formula, space group, method, onset of direct absorption at 1 per μm [eV], theoretical onset above band gap [eV], onset of direct absorption at 10 per μm [eV], direct absorption at 589 nm [per μm], efficiency of an ideal solar cell 0.5 μm thick by direct absorption [%]
monoclinic K₂Fe(HPO₄)(H₂PO₄)F₂, "P2₁, monoclinic", r2SCAN+U shifted to the HSE06 gap, 4.36, 0.14, 4.97, 0.00, 0.0